ZrAg₄S₄ [I4̄2m] by HSE06 → electronic part of the relative permittivity (εel) 5.76, refractive index 2.40, Δn 0.088, reflectivity below the band gap 0.169, electronic polarizability 30.5 Å³ per formula unit
CoBaTeO₆ [C2] by r²SCAN+U and HSE06 → electronic part of the relative permittivity (εel) 4.13, ionic dielectric constant ε_ion 7.42, refractive index 2.03, Δn 0.351, reflectivity below the band gap 0.116, electronic polarizability 15.8 Å³ per formula unit
LuRbS₂ [R3̄m] by HSE06 → electronic part of the relative permittivity (εel) 4.41, refractive index 2.10, Δn 0.181, reflectivity below the band gap 0.126, electronic polarizability 13.0 Å³ per formula unit
LuPS4 [P21/c] by HSE06 → electronic part of the relative permittivity (εel) 4.75, refractive index 2.18, Δn 0.301, reflectivity below the band gap 0.138, electronic polarizability 18.2 Å³ per formula unit